Simulation summary

r2SCAN gives Ba2Pd6P3 (space group P-62m, no. 189) an energy above hull of 80 meV/atom, a cohesive energy of 4.29 eV/atom, a states at Fermi level of 0.25 per eV per atom, an unenhanced Sommerfeld coefficient of 6.5 mJ/(mol K²) and a density of 7.68 g/cm³.
r2SCAN predicts that Ba4GaSbO8 (space group Cmmm, no. 65) has a vibrational entropy (50 K) of 32 J/(mol K), a vibrational entropy (100 K) of 108 J/(mol K), a vibrational entropy (200 K) of 248 J/(mol K), a vibrational entropy (298 K) of 357 J/(mol K), a vibrational entropy (600 K) of 580 J/(mol K) and a vibrational entropy (1000 K) of 752 J/(mol K).
r²SCAN+rVV10 gives NaTl2U3Se8 (space group R3m, no. 160) an energy above hull of 81 meV/atom, a cohesive energy of 4.43 eV/atom, a states at Fermi level of 0.13 per eV per atom, an unenhanced Sommerfeld coefficient of 4.3 mJ/(mol K²), a density of 6.34 g/cm³ and a formation energy with spin-orbit coupling of -1.177 eV/atom.
r2SCAN predicts that PtAlCrO6 (space group P42nm, no. 102) has an isochoric heat capacity (50 K) of 9.9 J/(mol K), an isochoric heat capacity (100 K) of 40.5 J/(mol K), an isochoric heat capacity (200 K) of 109.8 J/(mol K), an isochoric heat capacity (298 K) of 153.9 J/(mol K), an isochoric heat capacity (600 K) of 202.5 J/(mol K) and an isochoric heat capacity (1000 K) of 216.0 J/(mol K).